Calculated properties

compound  symmetry  functional  result
cubic BaTeO3 (barium tellurite)  P2_13  PBE  ρ 4.94 g/cc; E_hull (compound itself excluded from the hull) 22 meV per atom; cohesion energy 4.64 eV per atom
orthorhombic RbAgBr2  Cmcm  r2SCAN+rVV10  ρ 4.47 g/cc; E_hull (compound itself excluded from the hull) 25 meV per atom; cohesion energy 2.93 eV per atom
triclinic As2I4 (diarsenic tetraiodide)  P-1  r2SCAN  ρ 4.35 g/cc; E_hull (compound itself excluded from the hull) 6 meV per atom; cohesion energy 1.97 eV per atom
monoclinic CuCr3V2S8  Cm  r2SCAN  ρ 4.03 g/cc; E_hull (compound itself excluded from the hull) 45 meV per atom; cohesion energy 4.40 eV per atom
rhombohedral RbBe2F5  R3  r2SCAN  ρ 2.92 g/cc; E_hull (compound itself excluded from the hull) 21 meV per atom; cohesion energy 5.00 eV per atom
trigonal TaNbSn  P3_112  r2SCAN  ρ 11.33 g/cc; E_hull (compound itself excluded from the hull) 52 meV per atom; cohesion energy 5.93 eV per atom; total DOS at the Fermi energy 0.38 per eV per atom
hexagonal NeHfCl3  P6_3/mmc  r2SCAN+rVV10  ρ 3.94 g/cc; E_hull (compound itself excluded from the hull) 48 meV per atom; cohesion energy 3.74 eV per atom; total DOS at the Fermi energy 0.07 per eV per atom
orthorhombic Li2CrO3  Cmcm  r2SCAN+U  ρ 3.18 g/cc